{"formula": "ordered Cd0.2Zn0.8Te", "sg": "P3m1", "case": "positive charge carriers (holes)", "xc": "HSE06+SOC", "S at carrier concentration 1e+18 cm⁻³ and T = 300 K [μV/K]": 339, "S at carrier concentration 1e+19 cm⁻³ and T = 300 K [μV/K]": 146, "S at carrier concentration 1e+20 cm⁻³ and T = 300 K [μV/K]": 51}
{"formula": "Cr4AsP", "sg": "P4/mmm", "case": "1 + 1 superlattice", "xc": "r2SCAN", "remark": "not the ground state; doubtful", "formation enthalpy [eV/atom]": -0.02}
{"formula": "Ba3GeS5", "sg": "Pnma", "case": "electron carriers", "xc": "r2SCAN+SOC", "maximum power factor divided by relaxation time at room temperature [×10¹⁰ W/(m K² s)]": 8.8, "maximum power factor divided by relaxation time at 600 K [×10¹⁰ W/(m K² s)]": 19, "maximum power factor divided by relaxation time at 900 K [×10¹⁰ W/(m K² s)]": 27}
{"formula": "AgRhGeS4", "sg": "Imma", "xc": "r2SCAN+SOC", "remark": "The undoped crystal's own electrons and holes change the coefficient by 10 μV/K or more up to 10¹⁹ per cm³ at 900 K, and the second set's often at heavier doping and lower temperature too. Those values hang on the gap, and on giving electrons and holes the same relaxation time. r2SCAN usually makes a gap too narrow. HSE06 gives these bands a gap of 1.52 eV", "intrinsic a-axis conductivity normalised by the relaxation time τ at 600 K [×10¹⁸ per Ω m s]": 0.00049, "intrinsic a-axis conductivity normalised by the relaxation time τ at 900 K [×10¹⁸ per Ω m s]": 0.028, "intrinsic b-axis conductivity per unit relaxation time (σ_b/τ) at T = 600 K [×10¹⁸ per Ω m s]": 0.00064, "intrinsic b-axis conductivity per unit relaxation time (σ_b/τ) at T = 900 K [×10¹⁸ per Ω m s]": 0.034, "intrinsic c-axis conductivity per unit relaxation time (σ_c/τ) at T = 600 K [×10¹⁸ per Ω m s]": 0.00046, "intrinsic c-axis conductivity per unit relaxation time (σ_c/τ) at T = 900 K [×10¹⁸ per Ω m s]": 0.027}
{"formula": "TiMnTe8", "sg": "P422", "xc": "mTASK", "total magnetic moment per atom [μ_B/atom]": 0.40}
{"formula": "BaCu6Ge2", "sg": "P4/mmm", "xc": "r2SCAN", "unscreened Drude plasma energy [eV]": 5.15, "minimum Drude plasma frequency over polarization directions [eV]": 3.34, "lowest-energy plasmon [eV]": 12.44, "plasmonic quality factor −ε_1/ε_2 at 633 nm": 0.62, "α_s (opaque sample) [%]": 34, "T_vis of a 10 nm film [%]": 34}
{"formula": "K3NdDy2O6", "sg": "C2/m", "xc": "r2SCAN", "hole mass 2° off the a-axis [m_e]": 2.0, "m_h* along b [m_e]": 2.1, "m_h at 2° to the (001) plane normal [m_e]": 8.0}
{"formula": "Ca2In3Bi3", "sg": "Pmmm", "xc": "r2SCAN+rVV10", "44 component of the elastic stiffness tensor in Voigt notation [GPa]": 10.4, "55 component of the elastic stiffness tensor in Voigt notation [GPa]": 16.7, "66 component of the elastic stiffness tensor in Voigt notation [GPa]": 19.0}
{"formula": "Y3MgAgAu2Ga2", "sg": "Amm2", "xc": "r2SCAN", "minimum silver–gallium bond distance d_min [angstrom]": 2.72, "minimum magnesium–silver bond distance d_min [angstrom]": 2.73, "minimum gold–gallium bond distance d_min [angstrom]": 2.85, "minimum yttrium–silver bond distance d_min [angstrom]": 2.98, "minimum yttrium–gold bond distance d_min [angstrom]": 2.99}
{"formula": "CuZn(110) on MoC(10−10) (tungsten carbide structure)", "xc": "r2SCAN+rVV10", "ideal work of separation (W_sep) [J m-2]": 3.15, "metal–substrate work of adhesion W_a (not exceeding 2σ_metal) [J m-2]": 3.15, "contact angle (CA) [degrees]": 18, "equilibrium interfacial distance d_0 [angstrom]": 1.73}
{"formula": "La4AgIn", "sg": "P21/m", "xc": "r2SCAN", "elastic shear modulus [GPa]": 14.9, "Young's modulus [GPa]": 39.7, "transverse contraction ratio": 0.33, "crystallographic density D_x [g/cm³]": 6.70, "bulk modulus [GPa]": 39.6, "Ranganathan–Ostoja-Starzewski anisotropy index": 0.38}
{"formula": "GePb2Si2C4Sn", "sg": "P1", "case": "+1% uniaxial strain along [001]", "xc": "r2SCAN", "average volume per atom [Å³/atom]": 16.3}
{"formula": "RhPd3Sb8", "sg": "P2/m", "xc": "r2SCAN+rVV10", "elastic shear modulus [GPa]": 40, "Young's modulus [GPa]": 107}
{"formula": "TiPd3", "sg": "I4/mmm", "case": "(100) surface, 9.7 Å film", "xc": "LDA", "remark": "doubtful: it includes the strain energy of another functional's geometry", "surface energy σ [J m-2]": 2.45}
{"formula": "Pu3Ge", "sg": "P4mm", "xc": "PBEsol", "crystallographic density D_x [g/cm³]": 16.25, "average nearest-neighbor distance ⟨d_NN⟩ [angstrom]": 2.977, "cell parameter a [angstrom]": 4.358, "c-axis lattice parameter [angstrom]": 4.331, "Ge-site bond length averaged over the 12 nearest neighbours [angstrom]": 3.076}
{"formula": "frolovite (Ca[B(OH)4]2)", "xc": "r2SCAN+rVV10 shifted to the HSE06 gap", "refractive index at 589 nm for light polarized at 5° to a": 1.57, "refractive index (589 nm, 43° from c)": 1.58, "index of refraction at 28° to the b-axis for a wavelength of 589 nm": 1.60}
{"formula": "Si", "case": "defect pair of a substitutional Pt atom and a H interstitial defect", "xc": "HSE06", "remark": "shallow levels aren't counted", "highest stable charge state [e]": 1, "lower limit of the stable charge-state range [e]": -1}
{"formula": "(001)-oriented CoAl surface", "sg": "P213", "case": "thickness t = 9.1 Å", "xc": "EAM (force field)", "surface energy σ [J m-2]": 2.63}
{"formula": "ordered Rb1.5Li1.5As", "sg": "R-3m", "xc": "r2SCAN+rVV10", "effective mass of electrons in the (001) plane [m_e]": 0.22, "electron effective mass along c [m_e]": 0.23}
{"formula": "BiMg2SbO6", "sg": "R3", "xc": "r2SCAN", "rate of change of the band gap with pressure [meV/GPa]": -5.5, "calculated band-gap deformation potential dE_g/d ln V [eV]": 0.73, "calculated a_V (lowest direct gap) [eV]": 0.98, "bulk modulus [GPa]": 133}
{"formula": "CoPtW2P4", "sg": "P-3m1", "xc": "PBEsol", "remark": "without LO-TO splitting", "ω_max(Γ) [cm^-1]": 403}
{"formula": "YAgP2Se6", "sg": "P-31c", "xc": "r2SCAN and r2SCAN+rVV10", "clamped-ion dielectric permittivity ε(∞)": 6.84, "ionic contribution to the dielectric constant": 4.41, "refractive index n": 2.62, "n_max − n_min": 0.451, "normal-incidence reflectivity from ε_∞": 0.200, "optical polarizability [Å³ per formula unit]": 40.2}
{"formula": "NdEr3S6", "sg": "P21/m", "case": "Zr dopant on a Nd site, in the growth limit that most favours this defect", "xc": "r2SCAN with HSE06 band edges", "remark": "further charges may be stable", "formation energy (E_F = E_g/2) [eV]": 0.35}
{"formula": "NaVO2F2", "sg": "P21", "xc": "GW (G0W0 from r2SCAN)", "calculated E_g^dir [eV]": 5.19, "Z_VBM": 0.73, "quasiparticle residue at the bottom of the conduction band": 0.73}